Calculations on C2H4FNS in P-1, triclinic (at 3 GPa) with HSE06+D3 (remark: doubtful: two programs disagree under rev-vdW-DF2) yield a shortest distance from H to its first shell of neighbours of 1.011 Å.